Formula & Symmetry & System & Method & Result \\
\hline
HgMgSe4Zn2 & #115 & (001) in-plane biaxial strain of -3% & PET-OMat-S (machine-learned potential) & lowest Γ-point phonon frequency excluding acoustic modes (imaginary reported as negative) 27.34 1/cm \\
S5SnTeV2 & #156 & (0001) in-plane biaxial strain of +0.5% & r²SCAN & D(E) averaged from about 0.2 eV below to about 0.2 eV above EF 0.136 states/eV per atom; spin polarisation of the electronic states near the Fermi level 84.01 %; largest local spin magnetic moment μ_spin 1.276 Bohr magnetons \\